Compound & Space group & Method & Unsigned quadrupole coupling constant (QCC) of S [MHz] & max. NQR freq. (S) [MHz] \\
\hline
CsK(H6TeO6)(SO4) & P21/c & DFT-r2SCAN & 0.986 & 0.559 \\